| Formula | Space group | Case | Method | γ_surf [J/m²] |
|---|---|---|---|---|
| Cs2Sb4O11 | C2/m, no. 12 | (001)-oriented surface | DFT-r2SCAN | 0.76 |